Simulation summary

rhombohedral Y$_3$AsO$_6$ in R$\bar{3}$, #148 by MACE-MPA-0 (machine-learned potential) => unit cell volume (hexagonal axes) 888.3 Å³, number of atoms in the cell 60, volume per atom 14.81 Å³